Calculated properties

ErO8Rb3V2 (No. 164), +2.4% biaxial strain parallel to (11-20) / r2SCAN (remark: not the ground state) / net spin moment: 0.21 Bohr magnetons per atom
AlPSeZn (No. 160), Se_P / r2SCAN with HSE06 band edges / ε(+1/0) − E_v: 2.86 eV / E_c − ε(+1/0): 0.06 eV / ε(0/-1) − E_v: 2.89 eV / E_c − ε(0/-1): 0.02 eV
GeF2 (011) [P2_12_12_1]/KBr (100) [Fm-3m] heterointerface / r2SCAN+rVV10 with HSE06 band edges / VBO (GeF2 relative to KBr): -0.285 eV / CBO (GeF2 relative to KBr): -0.660 eV
AlAsIn2P2 (No. 119), -0.8% biaxial strain parallel to (001) / GFN1-xTB (tight binding) / lowest optical-branch frequency at the BZ center (negative for an imaginary mode): 30.62 cm^-1
AsNiSe (No. 198), (110) facet, terminated by half a plane of Se over Ni2AsSe / r2SCAN / outward relaxation of surface Se atoms relative to the slab center: 0.04 Å
As4CsF13 (No. 82), electrons in the conduction band / r2SCAN + spin-orbit coupling / S (300 K, doping 1e+18 cm⁻³): -649 μV K⁻¹ / S (300 K, doping 1e+19 cm⁻³): -451 μV K⁻¹ / S (300 K, doping 1e+20 cm⁻³): -254 μV K⁻¹ / S (300 K, doping 1e+21 cm⁻³): -76 μV K⁻¹
AuCaGa3 (No. 107) / r2SCAN / bulk modulus B_0: 72 GPa
O2Te (No. 43) / r2SCAN / static relative permittivity: 17.3 [expt.: O2Te (P41212): static permittivity 23.4 (single crystal, 298 K)]